Simulation summary

Within DFT (r2SCAN), BePdF4 (C2/c) is found to have a total spin moment of 0.00 μB/formula unit.
Within DFT (r2SCAN), ScZnAl (P63/mmc, hexagonal) is found to have a total magnetic moment of 0.20 μB per formula unit.
NiInSb (F-43m, cubic) was studied in r²SCAN+rVV10, where its magnetic moment equals 0.00 μB per formula unit.
Within DFT (r2SCAN), trisodium hexahydroaluminate (P21/c, monoclinic) is found to have a net moment of 0.00 μB/formula unit.